Compound & Space group & Method & Clamped-ion dielectric permittivity ε(∞) & Lattice contribution to the static dielectric constant & Refractive index n & Birefringence magnitude & Reflectance R (hν < Eg) & Electronic contribution to the polarizability [Å³ per formula unit] \\
\hline
MgCoCr4O8 & F-43m & r2SCAN+U and HSE06 & 4.32 & 4.77 & 2.08 & 0.000 & 0.123 & 18.2 \\